Calculations on Nb10CoRh in C2/m with SevenNet-l3i5 (machine-learned potential) yield a unit cell volume (24 atoms) of 420.1 Å³ and a volume per atom of 17.51 Å³.
Calculations on S in P3221 with r2SCAN (remark: doubtful: it relaxed to a cell whose proportions differ from the given one's by over 8%) yield a unit cell volume (3 atoms) of 82.11 Å³.
Calculations on CN2Nb3 in Immm, no. 71 with r2SCAN yield a unit cell volume (12 atoms) of 131.8 Å³.
Calculations on tungsten mononitride in P6_3/mmc, no. 194 with PBEsol yield a unit cell volume (4 atoms) of 39.78 Å³.
Calculations on Fe4Ga2Ni in R-3m, no. 166 with PET-OMat-S (machine-learned potential) yield a unit cell volume (hexagonal axes, Z = 3) of 253.0 Å³.
With PBEsol, we obtain for Gd4MnFe3Si4 in I-42m a unit cell volume (24 atoms) of 420.4 Å³ and a volume per atom of 17.52 Å³.
Calculations on Hg8In in C2/m, no. 12 with vdW-DF-cx yield a unit cell volume of 439.6 Å³ and a number of atoms in the cell of 18.
With LDA, we obtain for B2C2Ca in I4/mcm, no. 140 a unit cell volume of 200.3 Å³ and a number of atoms in the cell of 20.
With PBEsol, we obtain for theta-Ni2Si in P63/mmc a unit cell volume of 63.75 Å³, a number of formula units Z of 2 and a volume per atom of 10.62 Å³.
Calculations on AlAs4GaIn2 in Cm, no. 8 with PBE yield a unit cell volume (16 atoms) of 425.3 Å³.
With PBEsol, we obtain for Co3FeMnNi3 in P4mm, no. 99 a unit cell volume of 84.50 Å³, a number of formula units Z of 1 and a volume per atom of 10.56 Å³.
Calculations on Ge5S3Se7 in P3m1, no. 156 with LDA yield a unit cell volume of 311.2 Å³, a number of atoms in the cell of 15 and a volume per atom of 20.75 Å³.
Calculations on Cd3SSe2 in P3m1, no. 156 with Stillinger-Weber (force field) yield a unit cell volume (Z = 2) of 320.5 Å³.
Calculations on Al3B2Fe5 in P4/mbm, no. 127 with r2SCAN yield a unit cell volume of 214.4 Å³, a number of atoms in the cell of 20 and a volume per atom of 10.72 Å³.
With r2SCAN, we obtain for Pd2Zr in Fddd, no. 70 a unit cell volume (24 atoms) of 408.8 Å³ and a volume per atom of 17.03 Å³.
With PET-MAD-S 1.6 (machine-learned potential), we obtain for zinc-blende indium phosphide a unit cell volume of 205.8 Å³ and a number of formula units Z of 4.